Computed values

the niobium carbide Nb$_2$C (No. 58) was studied in r2SCAN meta-GGA, where its hull distance equals 11 meV/atom, its atomisation energy per atom equals 7.41 eV per atom, its total density of states (TDOS) at E$_F$ equals 0.40 per eV per atom, its bare Sommerfeld coefficient equals 2.82 mJ/(mol K²) and its theoretical density equals 7.82 g/cm^3. As measured, Nb2C (Fe2N type, P63/mmc) has a density of 7800 kg/m³. As measured, Nb2C (hexagonal, P63/mmc) has a cohesive energy of 8.1 eV per atom (atomization energy from thermochemical data at 298 K). As measured, Nb2C (orthorhombic) has a Sommerfeld coefficient of 0.84 mJ/(mol K²) (low-temperature specific heat).